Calculated properties

Formula & Space group & Functional & ΔE_f [eV/atom] \\
\hline
CeThO4 (cerium thorium oxide) & R-3m & r2SCAN+rVV10 & -3.9 \\
KUN2 & R-3m & DFT (r2SCAN) & -1.2 \\
ZnMn2FeF8 & Immm & DFT (PBE) & -2.2 \\
Ba2CaPbF8 (barium calcium lead fluoride) & I4/mmm & DFT (r2SCAN) & -3.8 \\